Calculated properties

tetragonal Al2 Co1 Ti1 (P4/mmm) by MACE-MPA-0 (machine-learned potential) -> cell volume V (4 atoms) 55.96 Å³, volume per atom 13.99 Å³
cubic bismuth antimonide (Pm3̄m) by GGA-PBEsol -> unit cell volume 56.22 Å³, number of atoms in the cell 2
MgGeBi2 (P4/nmm) by r2SCAN+rVV10 -> conventional cell volume (Z = 2) 212.2 Å³, volume per atom 26.53 Å³
orthorhombic Cu2 Hg1 Se4 Sn1 (Pmm2) by MACE-MPA-0 (machine-learned potential) -> unit cell volume 206.0 Å³, number of formula units Z 1